Simulation summary

[r2SCAN] TiTaMo2 (space group P4mm, #99): room-temperature resistivity = 18.4 μΩ-cm